First-principles data

| formula | symmetry | method | remark | result |
|---|---|---|---|---|
| InAlS2 | C2/c, monoclinic | r2SCAN+SOC | The undoped crystal's own electrons and holes change the coefficient by 10 μV/K or more up to 10¹⁸ per cm³ at 600 K and up to 10¹⁹ at 900 K, and the second set's often at heavier doping and lower temperature too. Those values hang on the gap, and on giving electrons and holes the same relaxation time. r2SCAN usually makes a gap too narrow. HSE06 gives these bands a gap of 0.92 eV | Seebeck coefficient S of the undoped material in its most conductive direction at 600 K -192 μV K⁻¹; Seebeck coefficient S of the undoped material in its most conductive direction at 900 K -146 μV K⁻¹; thermopower S at 600 K (undoped, direction of second-highest electrical conductivity) -154 μV K⁻¹; thermopower S at 900 K (undoped, direction of second-highest electrical conductivity) -81 μV K⁻¹; intrinsic S at T = 600 K along the principal axis with the smallest σ -52 μV K⁻¹; intrinsic S at T = 900 K along the principal axis with the smallest σ -32 μV K⁻¹ |
| Sr2Pb | Pnma, orthorhombic | HSE06+SOC | - | intrinsic Seebeck coefficient along the b axis at 600 K -192 μV K⁻¹; intrinsic Seebeck coefficient along the b axis at 900 K -233 μV K⁻¹ |
| BaRh2Ge2 | I4/mmm, tetragonal | HSE06+SOC | - | Seebeck coefficient S of the undoped material at 300 K 1 μV K⁻¹; Seebeck coefficient S of the undoped material at 600 K 2 μV K⁻¹; Seebeck coefficient S of the undoped material at 900 K 1 μV K⁻¹ |
| CdC6O4Cl2·3H2O | C2/c | r2SCAN+SOC | The undoped crystal's own electrons and holes change the coefficient by 10 μV/K or more up to 10¹⁸ per cm³ at 900 K, and the second set's often at heavier doping and lower temperature too. Those values hang on the gap, and on giving electrons and holes the same relaxation time. r2SCAN usually makes a gap too narrow. HSE06 gives these bands a gap of 2.11 eV; The holes are so heavy that they may hop rather than move in bands, which the calculation assumes | Seebeck coefficient S of the undoped material at 900 K 321 μV K⁻¹ |
| β-HgCrO4 | - | r2SCAN+SOC | - | Seebeck coefficient S of the undoped material at 900 K -94 μV K⁻¹ |
| Al2GeO | I-42d, tetragonal | r2SCAN+SOC | The undoped crystal's own electrons and holes change the coefficient by 10 μV/K or more up to 10²⁰ per cm³ at 300 K, up to 10²¹ at 600 K and up to 10²¹ at 900 K, and the second set's often at heavier doping and lower temperature too. Those values hang on the overlap, and on giving electrons and holes the same relaxation time. r2SCAN can close a real gap. HSE06 gives these bands no gap | Sa (undoped, 300 K) 14 μV K⁻¹; Sa (undoped, 600 K) 20 μV K⁻¹; Sa (undoped, 900 K) 20 μV K⁻¹; Seebeck tensor component Scc at 300 K without doping 1 μV K⁻¹; Seebeck tensor component Scc at 600 K without doping 2 μV K⁻¹; Seebeck tensor component Scc at 900 K without doping 10 μV K⁻¹ |
| AgMg2InSe4 | I-42m | r2SCAN+SOC | - | Seebeck coefficient S of the undoped material at 900 K -749 μV K⁻¹ |
| CdSnAsP | I212121, orthorhombic | HSE06+SOC | - | Sa (undoped, 600 K) -460 μV K⁻¹; Sa (undoped, 900 K) -293 μV K⁻¹; intrinsic Seebeck coefficient along the b axis at 600 K -472 μV K⁻¹; intrinsic Seebeck coefficient along the b axis at 900 K -295 μV K⁻¹; Seebeck tensor component Scc at 600 K without doping -459 μV K⁻¹; Seebeck tensor component Scc at 900 K without doping -292 μV K⁻¹ |
| AuPS4 | P-1 | HSE06+SOC | - | Seebeck coefficient S of the undoped material at 900 K -180 μV K⁻¹ |
| RhTaO4 | I41md, tetragonal | r2SCAN+SOC | The undoped crystal's own electrons and holes change the coefficient by 10 μV/K or more up to 10¹⁸ per cm³ at 900 K, and the second set's often at heavier doping and lower temperature too. Those values hang on the gap, and on giving electrons and holes the same relaxation time. r2SCAN usually makes a gap too narrow. HSE06 gives these bands a gap of 2.72 eV | Seebeck coefficient S of the undoped material at 600 K 197 μV K⁻¹; Seebeck coefficient S of the undoped material at 900 K 143 μV K⁻¹ |
| Sr2Ca2Bi2S | I4/mmm, tetragonal | r2SCAN+SOC | The undoped crystal's own electrons and holes change the coefficient by 10 μV/K or more up to 10¹⁸ per cm³ at 900 K, and the second set's often at heavier doping and lower temperature too. Those values hang on the gap, and on giving electrons and holes the same relaxation time. r2SCAN usually makes a gap too narrow | Seebeck coefficient S of the undoped material at 600 K -29 μV K⁻¹ |
| SrSn4Te5 | Immm, orthorhombic | r2SCAN+SOC | The undoped crystal's own electrons and holes change the coefficient by 10 μV/K or more up to 10¹⁸ per cm³ at 600 K and up to 10¹⁹ at 900 K, and the second set's often at heavier doping and lower temperature too. Those values hang on the gap, and on giving electrons and holes the same relaxation time. r2SCAN usually makes a gap too narrow. HSE06 gives these bands a gap of 0.48 eV | Sa (undoped, 300 K) 231 μV K⁻¹; Sa (undoped, 600 K) 138 μV K⁻¹; Sa (undoped, 900 K) 72 μV K⁻¹; intrinsic Seebeck coefficient along the b axis at 300 K 29 μV K⁻¹; intrinsic Seebeck coefficient along the b axis at 600 K -22 μV K⁻¹; intrinsic Seebeck coefficient along the b axis at 900 K -32 μV K⁻¹ |
| HoSe2 | P4/nmm, tetragonal | r2SCAN+SOC | The undoped crystal's own electrons and holes change the coefficient by 10 μV/K or more up to 10²⁰ per cm³ at 300 K, up to 10²¹ at 600 K and up to 10²¹ at 900 K, and the second set's often at heavier doping and lower temperature too. Those values hang on the overlap, and on giving electrons and holes the same relaxation time. r2SCAN can close a real gap | Sa (undoped, 300 K) 0 μV K⁻¹; Sa (undoped, 600 K) 1 μV K⁻¹; Sa (undoped, 900 K) 1 μV K⁻¹; Seebeck tensor component Scc at 300 K without doping 6 μV K⁻¹; Seebeck tensor component Scc at 600 K without doping -2 μV K⁻¹; Seebeck tensor component Scc at 900 K without doping -17 μV K⁻¹ |
| C6H4Cu2N4S2 | P21/c, monoclinic | r2SCAN+SOC | The undoped crystal's own electrons and holes change the coefficient by 10 μV/K or more up to 10¹⁹ per cm³ at 900 K, and the second set's often at heavier doping and lower temperature too. Those values hang on the gap, and on giving electrons and holes the same relaxation time. r2SCAN usually makes a gap too narrow. HSE06 gives these bands a gap of 2.05 eV | Seebeck coefficient S of the undoped material at 600 K 504 μV K⁻¹; Seebeck coefficient S of the undoped material at 900 K 416 μV K⁻¹ |
| Ge4TeSe3 | Pmn21, orthorhombic | r2SCAN+SOC | The undoped crystal's own electrons and holes change the coefficient by 10 μV/K or more up to 10¹⁸ per cm³ at 600 K and up to 10¹⁹ at 900 K, and the second set's often at heavier doping and lower temperature too. Those values hang on the gap, and on giving electrons and holes the same relaxation time. r2SCAN usually makes a gap too narrow. HSE06 gives these bands a gap of 0.81 eV | Seebeck tensor component Scc at 300 K without doping -788 μV K⁻¹; Seebeck tensor component Scc at 600 K without doping -302 μV K⁻¹; Seebeck tensor component Scc at 900 K without doping -186 μV K⁻¹ |
| Ca2InN | Cmcm, orthorhombic | r2SCAN+SOC | The undoped crystal's own electrons and holes change the coefficient by 10 μV/K or more up to 10²¹ per cm³ at 300 K, up to 10²¹ at 600 K and up to 10²¹ at 900 K, and the second set's often at heavier doping and lower temperature too. Those values hang on the overlap, and on giving electrons and holes the same relaxation time. r2SCAN can close a real gap. HSE06 gives these bands no gap | Seebeck coefficient S of the undoped material at 300 K 12 μV K⁻¹; Seebeck coefficient S of the undoped material at 600 K 14 μV K⁻¹; Seebeck coefficient S of the undoped material at 900 K 10 μV K⁻¹ |